| formula | symmetry | theory | result |
|---|---|---|---|
| Dy₃BiO₇ | Cmcm, no. 63 | r2SCAN | electron density-of-states effective mass 0.63 m_e; effective density of states in the conduction band at 300 K 1.3e+19 cm^-3; gap to the next-higher conduction band 0.94 eV; hole mass 1.8 m_e; hole density-of-states effective mass 2.2 m_e; effective density of states in the valence band at 300 K 8.1e+19 cm^-3 |
| Ba₂GaAsTe₅ | Cmc2₁, no. 36 | r²SCAN+rVV10 | electron density-of-states effective mass 0.27 m_e; effective density of states in the conduction band at 300 K 3.6e+18 cm^-3; gap to the next-higher conduction band 0.19 eV; hole mass 0.54 m_e; hole density-of-states effective mass 1.7 m_e; effective density of states in the valence band at 300 K 5.7e+19 cm^-3 |
| KPbCl₃ | Cmcm, no. 63 | r²SCAN+rVV10 | electron density-of-states effective mass 0.86 m_e; effective density of states in the conduction band at 300 K 2e+19 cm^-3; gap to the next-higher conduction band 0.04 eV; hole mass 0.99 m_e; hole density-of-states effective mass 1.6 m_e; effective density of states in the valence band at 300 K 4.9e+19 cm^-3 |
| Na₃Tb₃ZrS₈ | R-3m, no. 166 | r2SCAN | electron density-of-states effective mass 0.79 m_e; effective density of states in the conduction band at 300 K 1.8e+19 cm^-3; gap to the next-higher conduction band 0.12 eV; hole mass 0.99 m_e; hole density-of-states effective mass 2.4 m_e; effective density of states in the valence band at 300 K 9.2e+19 cm^-3 |
| K2Sn2Si2O7 | P-3m1 | r2SCAN | electron density-of-states effective mass 0.95 m_e; effective density of states in the conduction band at 300 K 2.3e+19 cm^-3; gap to the next-higher conduction band 2.59 eV; hole mass 1.9 m_e; hole density-of-states effective mass 2.0 m_e; effective density of states in the valence band at 300 K 7e+19 cm^-3 |
| C₄H₄BrKN₂O₃ | P2₁/c, no. 14 | r²SCAN+rVV10 | electron density-of-states effective mass 6.4 m_e; effective density of states in the conduction band at 300 K 4.1e+20 cm^-3; gap to the next-higher conduction band 0.00 eV; hole mass 28 m_e; hole density-of-states effective mass 18 m_e; effective density of states in the valence band at 300 K 1.9e+21 cm^-3 |
| Ba₂Hf₃O₈ | C2/m, no. 12 | r2SCAN | electron density-of-states effective mass 1.0 m_e; effective density of states in the conduction band at 300 K 2.6e+19 cm^-3; gap to the next-higher conduction band 0.34 eV; hole mass 3.6 m_e; hole density-of-states effective mass 9.0 m_e; effective density of states in the valence band at 300 K 6.8e+20 cm^-3 |
| Fr₂USe₃ | Cmcm, no. 63 | r²SCAN+rVV10 | electron density-of-states effective mass 10 m_e; effective density of states in the conduction band at 300 K 8.2e+20 cm^-3; ΔE to next CB (same spin) 0.06 eV; hole density-of-states effective mass 22 m_e; effective density of states in the valence band at 300 K 2.7e+21 cm^-3; separation of the two highest valence bands in the VBM spin channel 0.18 eV |
| Y₂Hf₂O₅S₂ | I4/mmm, no. 139 | r2SCAN | electron density-of-states effective mass 1.0 m_e; effective density of states in the conduction band at 300 K 2.6e+19 cm^-3; gap to the next-higher conduction band 0.19 eV; hole mass 0.83 m_e; hole density-of-states effective mass 2.6 m_e; effective density of states in the valence band at 300 K 1e+20 cm^-3 |
| Ba2SrTi2O7 | I4/mmm | r2SCAN | electron density-of-states effective mass 1.5 m_e; effective density of states in the conduction band at 300 K 4.8e+19 cm^-3; gap to the next-higher conduction band 0.07 eV; hole mass 4.8 m_e; hole density-of-states effective mass 13 m_e; effective density of states in the valence band at 300 K 1.2e+21 cm^-3 |
| Li₂MoOF₅ | Cm, no. 8 | r²SCAN+U | electron density-of-states effective mass 15 m_e; effective density of states in the conduction band at 300 K 1.5e+21 cm^-3; ΔE to next CB (same spin) 0.01 eV; energy separation to the opposite-spin conduction band minimum 0.62 eV; hole mass 15 m_e; hole density-of-states effective mass 9.6 m_e |
| CsAg₂SbSe₄ | I222, no. 23 | r²SCAN+rVV10 | electron density-of-states effective mass 0.71 m_e; effective density of states in the conduction band at 300 K 1.5e+19 cm^-3; gap to the next-higher conduction band 1.42 eV; hole mass 0.49 m_e; hole density-of-states effective mass 0.49 m_e; effective density of states in the valence band at 300 K 8.5e+18 cm^-3 |
| Ba₂VO₄ | I4/mmm, no. 139 | r²SCAN+U | electron density-of-states effective mass 7.8 m_e; effective density of states in the conduction band at 300 K 5.5e+20 cm^-3; ΔE to next CB (same spin) 0.00 eV; hole mass 3.6 m_e; hole density-of-states effective mass 6.1 m_e; effective density of states in the valence band at 300 K 3.8e+20 cm^-3 |
| cesium hexafluoroiodate(V) (CsIF₆) | R-3, no. 148 | r2SCAN | electron density-of-states effective mass 6.9 m_e; effective density of states in the conduction band at 300 K 4.6e+20 cm^-3; gap to the next-higher conduction band 0.11 eV; hole mass 17 m_e; hole density-of-states effective mass 26 m_e; effective density of states in the valence band at 300 K 3.4e+21 cm^-3 |
| Na₁₀EuSn₁₂ | I-43m, no. 217 | r2SCAN | electron density-of-states effective mass 2.7 m_e; effective density of states in the conduction band at 300 K 1.1e+20 cm^-3; ΔE to next CB (same spin) 0.00 eV; hole density-of-states effective mass 25 m_e; effective density of states in the valence band at 300 K 3.2e+21 cm^-3; separation of the two highest valence bands in the VBM spin channel 0.00 eV |
| EuVO₂(SeO₃)₂ | P-1, no. 2 | r2SCAN | electron density-of-states effective mass 10 m_e; effective density of states in the conduction band at 300 K 8.1e+20 cm^-3; ΔE to next CB (same spin) 0.01 eV; energy separation to the opposite-spin conduction band minimum 2.31 eV; hole mass 9.3 m_e; hole density-of-states effective mass 5.3 m_e |
| BaNdAgS₃ | Cmcm, no. 63 | r²SCAN+rVV10 | electron density-of-states effective mass 0.76 m_e; effective density of states in the conduction band at 300 K 1.6e+19 cm^-3; gap to the next-higher conduction band 0.34 eV; hole mass 0.90 m_e; hole density-of-states effective mass 0.99 m_e; effective density of states in the valence band at 300 K 2.5e+19 cm^-3 |
| W₂MoS₆ | P-6m2, no. 187 | r²SCAN+rVV10 | electron density-of-states effective mass 1.6 m_e; effective density of states in the conduction band at 300 K 5.3e+19 cm^-3; gap to the next-higher conduction band 0.37 eV; hole mass 0.77 m_e; hole density-of-states effective mass 0.74 m_e; effective density of states in the valence band at 300 K 1.6e+19 cm^-3 |
| LiRhSnO₄ | Imma, no. 74 | r2SCAN | electron density-of-states effective mass 0.75 m_e; effective density of states in the conduction band at 300 K 1.6e+19 cm^-3; gap to the next-higher conduction band 0.54 eV; hole mass 4.3 m_e; hole density-of-states effective mass 4.5 m_e; effective density of states in the valence band at 300 K 2.4e+20 cm^-3 |
| Ba₃In₂(AsO₄)₄ | P2₁/c, no. 14 | r2SCAN | electron density-of-states effective mass 0.42 m_e; effective density of states in the conduction band at 300 K 6.9e+18 cm^-3; gap to the next-higher conduction band 1.56 eV; hole mass 7.4 m_e; hole density-of-states effective mass 7.1 m_e; effective density of states in the valence band at 300 K 4.8e+20 cm^-3 |
| K₂AuTaS₄ | Fddd, no. 70 | r²SCAN+rVV10 | electron density-of-states effective mass 1.4 m_e; effective density of states in the conduction band at 300 K 4.2e+19 cm^-3; gap to the next-higher conduction band 0.01 eV; hole mass 1.4 m_e; hole density-of-states effective mass 2.3 m_e; effective density of states in the valence band at 300 K 8.6e+19 cm^-3 |
| Ba₂NF | R3m, no. 160 | r2SCAN | electron density-of-states effective mass 1.6 m_e; effective density of states in the conduction band at 300 K 5.2e+19 cm^-3; gap to the next-higher conduction band 2.11 eV; hole mass 8.7 m_e; hole density-of-states effective mass 15 m_e; effective density of states in the valence band at 300 K 1.5e+21 cm^-3 |
| SrSc2Te4 | Cmcm | r²SCAN+rVV10 | electron density-of-states effective mass 0.63 m_e; effective density of states in the conduction band at 300 K 1.2e+19 cm^-3; gap to the next-higher conduction band 0.11 eV; hole mass 0.49 m_e; hole density-of-states effective mass 0.51 m_e; effective density of states in the valence band at 300 K 9.1e+18 cm^-3 |
| C6H9N3O2 | P21 | r²SCAN+rVV10 | electron density-of-states effective mass 4.5 m_e; effective density of states in the conduction band at 300 K 2.4e+20 cm^-3; gap to the next-higher conduction band 0.01 eV; hole mass 3.7 m_e; hole density-of-states effective mass 4.2 m_e; effective density of states in the valence band at 300 K 2.2e+20 cm^-3 |
| C14H11NO3 | P21 | r²SCAN+rVV10 | electron density-of-states effective mass 12 m_e; effective density of states in the conduction band at 300 K 1.1e+21 cm^-3; gap to the next-higher conduction band 0.09 eV; hole mass 11 m_e; hole density-of-states effective mass 7.9 m_e; effective density of states in the valence band at 300 K 5.6e+20 cm^-3 |
| Na₃UI₂Br₆ | C2/m, no. 12 | r²SCAN+U | electron density-of-states effective mass 7.7 m_e; effective density of states in the conduction band at 300 K 5.3e+20 cm^-3; ΔE to next CB (same spin) 0.00 eV; energy separation to the opposite-spin conduction band minimum 0.72 eV; hole mass 15 m_e; hole density-of-states effective mass 14 m_e |
| Ag₄BrClF₂ | Pmmn, no. 59 | r2SCAN | electron density-of-states effective mass 0.42 m_e; effective density of states in the conduction band at 300 K 6.9e+18 cm^-3; gap to the next-higher conduction band 1.53 eV; hole mass 1.4 m_e; hole density-of-states effective mass 6.1 m_e; effective density of states in the valence band at 300 K 3.8e+20 cm^-3 |
| Ag2CrF8 | P-1 | r2SCAN | electron density-of-states effective mass 2.1 m_e; effective density of states in the conduction band at 300 K 7.8e+19 cm^-3; ΔE to next CB (same spin) 0.06 eV; hole mass 4.8 m_e; hole density-of-states effective mass 12 m_e; effective density of states in the valence band at 300 K 9.8e+20 cm^-3 |
| NaInCl3 | R3 | r²SCAN+rVV10 | electron density-of-states effective mass 4.2 m_e; effective density of states in the conduction band at 300 K 2.2e+20 cm^-3; gap to the next-higher conduction band 1.41 eV; hole mass 3.9 m_e; hole density-of-states effective mass 10 m_e; effective density of states in the valence band at 300 K 8.3e+20 cm^-3 |
| Pb2I3Br | P63mc | r²SCAN+rVV10 | electron density-of-states effective mass 0.64 m_e; effective density of states in the conduction band at 300 K 1.3e+19 cm^-3; gap to the next-higher conduction band 0.00 eV; hole mass 2.9 m_e; hole density-of-states effective mass 2.5 m_e; effective density of states in the valence band at 300 K 9.7e+19 cm^-3 |
| Si3PH9 | P21/c | r²SCAN+rVV10 | electron density-of-states effective mass 2.7 m_e; effective density of states in the conduction band at 300 K 1.1e+20 cm^-3; gap to the next-higher conduction band 0.00 eV; hole mass 2.1 m_e; hole density-of-states effective mass 2.6 m_e; effective density of states in the valence band at 300 K 1.1e+20 cm^-3 |
| SrCa₂VF₈ | P2/m, no. 10 | r²SCAN+U | electron density-of-states effective mass 0.37 m_e; effective density of states in the conduction band at 300 K 5.6e+18 cm^-3; ΔE to next CB (same spin) 0.70 eV; energy separation to the opposite-spin conduction band minimum 0.19 eV; hole mass 6.8 m_e; hole density-of-states effective mass 7.7 m_e |